Crystal & Method & Surface energy per unit area [J/m^2] \\
\hline
antiperovskite Ti$_3$InN (2 1 1) surface & r2SCAN+rVV10 & 2.28 \\